DFT (PBEsol) gives monoclinic AgAl2S3I (Cm, monoclinic) a cell volume V (Z = 2) of 332.2 Å³.

EAM (force field) predicts that cubic NiAgCuAl (F-43m, cubic) has a unit cell volume of 229.2 Å³, a number of formula units Z of 4 and a volume per atom of 14.32 Å³.

N12 gives tetragonal Ba2Al3GaTe8 (P-42m, tetragonal) a unit cell volume of 483.1 Å³, a number of formula units Z of 1 and a volume per atom of 34.51 Å³.

rev-vdW-DF2 gives NbMo5 (Cmmm) a unit cell volume (12 atoms) of 191.0 Å³.

PBEsol+D4 predicts that tetragonal RbMgH2F (P4/mmm, tetragonal) has a conventional cell volume (Z = 1) of 66.50 Å³ and a volume per atom of 13.30 Å³.

DFT (r2SCAN) gives tetragonal ScTi4C4N (I4/mmm, tetragonal) a unit cell volume of 207.8 Å³ and a number of atoms in the cell of 20.

DFT (PBEsol) predicts that tetragonal Cs2RbTcO4 (I-42m, tetragonal) has a cell volume V of 369.6 Å³ and a number of atoms in the cell of 16.

AM05 gives rhombohedral Y2Sc2InN5 (R3m, rhombohedral) a unit cell volume (hexagonal axes) of 383.3 Å³ and a number of formula units Z of 3.

DFT (PBE) predicts that rhombohedral GaAlO3 (R3c, rhombohedral) has a cell volume V (hexagonal axes, 30 atoms) of 285.3 Å³.

DFT (r2SCAN) gives monoclinic Ti6C3O2N (C2/m, monoclinic) a unit cell volume (24 atoms) of 238.1 Å³.

r2SCAN+D4 predicts that monoclinic RbPb2Cl5 (P2_1/c, monoclinic) has a cell volume of 901.4 Å³ and a number of atoms in the cell of 32.

DFT (PBE) predicts that fcc metallic silver has a unit cell volume (4 atoms) of 71.27 Å³.

r2SCAN+rVV10 gives rhombohedral Li5Ir4F (R-3m, rhombohedral) a unit-cell volume (hexagonal axes) of 720.6 Å³ and a number of formula units Z of 6.

HSE06+D3(BJ) gives monoclinic Ta2W2Se6TeS (Cm, monoclinic) a unit cell volume of 477.4 Å³ and a number of formula units Z of 2.

vdW-DF2 predicts that orthorhombic InBr (indium monobromide) (Cmcm, orthorhombic) has a cell volume V (Z = 4) of 316.4 Å³.

DFT (PBE) gives rhombohedral InAlO3 (R32, rhombohedral) a cell volume V (hexagonal axes, 30 atoms) of 327.0 Å³.

PBEsol+SOC gives cubic LiHfRhPb (F-43m, cubic) a unit cell volume (16 atoms) of 267.8 Å³.

r2SCAN+rVV10 predicts that trigonal Mo3S2Te4 (P3m1, trigonal) has a unit cell volume (Z = 1) of 206.4 Å³ and a volume per atom of 22.93 Å³.

DFT (PBEsol) predicts that tetragonal LaTiO2Se (P4/mmm, tetragonal) has a unit cell volume (Z = 1) of 79.61 Å³.

HISS+SOC predicts that tetragonal AuCuHgGeS4 (I-4, tetragonal) has a conventional cell volume of 335.8 Å³ and a number of formula units Z of 2.

r2SCAN+U predicts that orthorhombic MnFe3In4O12 (Pmmn, orthorhombic) has a conventional cell volume (Z = 2) of 471.2 Å³.

hybrid DFT (HSE06) predicts that Al8N5P3 (P3m1) has a conventional cell volume (16 atoms) of 218.0 Å³.

DFT-LDA gives trigonal CsKGe2P2 (P3m1, trigonal) a unit-cell volume of 151.6 Å³ and a number of formula units Z of 1.

DFT (r2SCAN) gives rhombohedral V2B2C (R-3m, rhombohedral) a unit-cell volume (hexagonal axes, 15 atoms) of 124.7 Å³.